Simulation summary

trigonal intermetallic Zr₃Co₈Au in #156; r²SCAN; volume magnetization μ0M: 0.73 T; spin polarisation at the Fermi level: -43 %
rhombohedral SrBiF₆ (strontium bismuth fluoride) in #166; r2SCAN+rVV10; magnetic moment per atom: 0.11 μB/atom